BeO in P42/mnm, at 300 K by r2SCAN => lattice thermal conductivity (a) 160 W/(m K), lattice thermal conductivity (b) 160 W/(m K), lattice thermal conductivity (c) 300 W/(m K); vs expt.: BeO (P63mc): thermal conductivity 210 W/(m K) (300 K); BeO (bromellite, P63mc): thermal conductivity 370 W/(m K) (in the basal plane)
Ca₂K₃O₆U in C2/m, temp. 300 K by r2SCAN+U => lattice thermal conductivity 4.4 W/(m K), isotopically pure lattice thermal conductivity 4.4 W/(m K), lattice thermal conductivity in 100 nm grains 3.1 W/(m K), lattice thermal diffusivity 2.0 mm²/s, isochoric heat capacity 2.21 MJ/(m³ K), heat capacity weighted anharmonic linewidth percent of frequency 1.9
AgAsO2 in C2, at 300 K by r2SCAN => lattice thermal conductivity 1.3 W/(m K), isotopically pure lattice thermal conductivity 1.3 W/(m K), lattice thermal conductivity in 100 nm grains 1.1 W/(m K), lattice thermal diffusivity 0.64 mm²/s, isochoric heat capacity 2.02 MJ/(m³ K), heat capacity weighted anharmonic linewidth percent of frequency 7.1
MoO₅U in Pcca, temp. 600 K by r2SCAN+U => lattice thermal conductivity (a) 3.6 W/(m K), lattice thermal conductivity (b) 4.9 W/(m K), lattice thermal conductivity (c) 2.7 W/(m K)